MACE-MPA-0 (machine-learned potential) gives tetragonal PtMoTiHf (space group I4/mmm, no. 139) a cell volume V (Z = 4) of 272.0 Å³ and a volume per atom of 17.00 Å³.
DFT (r2SCAN) predicts that Sr4H3F5 (space group P-43m) has a cell volume V (Z = 1) of 196.1 Å³.
DFT-PBEsol predicts that InAlBi2 (space group P3m1) has a cell volume V of 139.5 Å³, a number of atoms in the cell of 4 and a volume per atom of 34.88 Å³.
PET-MAD-S 1.6 (machine-learned potential) predicts that rock-salt TiN (space group Fm-3m) has a cell volume V of 76.30 Å³ and a number of formula units Z of 4.
MACE-MPA-0 (machine-learned potential) predicts that monoclinic CdZn3Mg2Se4Te2 (space group Cm, no. 8) has a cell volume V of 670.8 Å³, a number of atoms in the cell of 24 and a volume per atom of 27.95 Å³.
PET-OMat-S (machine-learned potential) predicts that Sr2MnPtO6 (space group P4/mmm) has a cell volume V (10 atoms) of 125.7 Å³.
DFT-PBE predicts that Heusler AlCu2Zr has a cell volume V (Z = 4) of 244.4 Å³.
DFT (r2SCAN) gives magnetoplumbite-type Al12PbO19 a cell volume V of 592.0 Å³ and a number of formula units Z of 2.
r²SCAN+rVV10 gives triclinic C6H9BrN2O6P2 (space group P-1, no. 2) a cell volume V of 556.9 Å³, a number of formula units Z of 2 and a volume per atom of 10.71 Å³.
r²SCAN+rVV10 gives CsGaSe2-mC16 (space group C2/c) a cell volume V of 532.2 Å³, a number of atoms in the cell of 16 and a volume per atom of 33.26 Å³.
PW91 gives NaCl-type BaTe a cell volume V of 352.3 Å³ and a number of formula units Z of 4.
DFT (LDA) predicts that hexagonal GaInS2 (space group P-6m2, no. 187) has a cell volume V of 181.1 Å³ and a number of formula units Z of 2.
rVV10 gives trigonal Pt3VS3Se5 (space group P3m1, no. 156) a cell volume V (12 atoms) of 250.6 Å³.
PET-OMat-S (machine-learned potential) predicts that monoclinic Zn2MgCa3N2Sb2 (space group Pm, no. 6) has a cell volume V (10 atoms) of 208.9 Å³.
r²SCAN+rVV10 gives triclinic Au3RuP3 (space group P-1, no. 2) a cell volume V (Z = 10) of 1142 Å³.
r²SCAN+rVV10 gives orthorhombic GaB2N3 (space group Cmcm, no. 63) a cell volume V (24 atoms) of 235.0 Å³.
DFT-PBE gives Co3Ir (space group Pmm2) a cell volume V of 47.68 Å³ and a number of atoms in the cell of 4.
DFT-PBEsol gives AlSb (space group F-43m) a cell volume V (Z = 4) of 232.9 Å³.
DFT-PBEsol predicts that CaCl2-type PtO2 has a cell volume V of 63.76 Å³ and a number of formula units Z of 2.
MACE-MPA-0+D3(BJ) (machine-learned potential) gives triclinic C7H8O2Te (space group P-1, no. 2) (remark: doubtful: it relaxed to a cell whose proportions differ from the given one's by over 8%) a cell volume V (36 atoms) of 430.8 Å³.
DFT (r2SCAN) gives hexagonal PdLi2Sb (space group P63/mmc, no. 194) a cell volume V (8 atoms) of 151.8 Å³ and a volume per atom of 18.97 Å³.
DFT (r2SCAN) predicts that tetragonal BiBaRb (space group P4/nmm, no. 129) has a cell volume V of 321.4 Å³ and a number of atoms in the cell of 6.
r²SCAN+rVV10 gives hexagonal RbAs4O6Br (space group P6/mmm, no. 191) a cell volume V (12 atoms) of 216.0 Å³ and a volume per atom of 18.00 Å³.
PET-MAD-S 1.6 (machine-learned potential) predicts that Y3Rh2In (space group P4/mmm) has a cell volume V (6 atoms) of 133.0 Å³ and a volume per atom of 22.16 Å³.